Computed values

When ordered Zn0.25Cd0.75Te (space group P-43m) is calculated with r2SCAN, the density is 5.661 g/cm³, the mean distance to the nearest neighbour is 2.733 Å, the lattice constant a is 6.446 Å, the mean distance from Cd to its 4 nearest neighbours is 2.833 Å and the mean distance from Zn to its 4 nearest neighbours is 2.672 Å.

When BiRuO4 (bismuth ruthenium oxide) (space group P21/c) is calculated with r2SCAN, the gap slope with pressure is -14.1 meV/GPa, the calculated gap slope with log volume is 1.98 eV, the calculated least direct gap slope with log volume is 1.41 eV, the log moment slope with log volume is 0.65 and the hydrostatic bulk modulus is 140 GPa.

We ran WC on Zr6AuP2 (zirconium gold phosphide) (space group P-62m) (remark: doubtful: it includes the strain energy of another functional's geometry) and found that its formation energy is -0.84 eV/atom.

We ran r2SCAN on Pd2Sn (space group Pnma) and found that its plasma frequency is 4.93 eV, its rms Fermi velocity is 6.55 ×10⁵ m/s, its resistivity times mean free path is 14.3 ×10⁻¹⁶ Ω m², its lowest plasma frequency is 4.38 eV, its highest plasma frequency is 5.41 eV and its resistivity times mean free path along best axis is 12.2 ×10⁻¹⁶ Ω m².

When SrAgGa2Ge (strontium silver gallium germanide) (space group Imm2) is calculated with r2SCAN, the mean interband ε2 from 800 to 2500 nm is 23.

We ran r²SCAN+rVV10 on I-42d CdSnAs2(100) on top of F-43m CdSe(100), fit 3 and found that its work of separation is 1.55 J/m², its shortest distance across is 2.59 Å and its interface dipole is -1.47 eV.

We ran r2SCAN on YPdGa2 (space group Cmcm) and found that its field gradient Vzz (Y) is 3.33 ×10²¹ V/m², its field gradient's asymmetry (Y) is 0.79, its field gradient Vzz (Ga) is 4.03 ×10²¹ V/m², its field gradient's asymmetry (Ga) is 0.22, its quadrupole coupling size (Ga) is 16.7 MHz and its highest NQR line (Ga) is 8.40 MHz.

We ran r2SCAN on Ir4Ge5 (iridium germanide) (space group P-4c2) and found that its hole mass (in the ab plane) is 0.70 m_e and its hole mass (along c) is 0.15 m_e.

When Ba4SI3 (space group P2/c) is calculated with PBEsol, the bulk modulus is 29 GPa.

We ran GW (G0W0@HSE06) on SbTeSe (space group C2/m) and found that its calculated least direct gap is 0.83 eV, its quasiparticle weight at valence top is 0.77 and its quasiparticle weight at conduction bottom is 0.77.

We ran r2SCAN on the (100) surface of YAgS2 (space group Pnma) (ending in S over Y) and found that its outer atoms move out from slab middle (S) is 0.04 Å.

When TaNbMo3 intermetallic (space group C2/m) is calculated with r2SCAN, the width of hyperbolic range is 0.00 eV and the mean interband ε2 from 800 to 2500 nm is 44.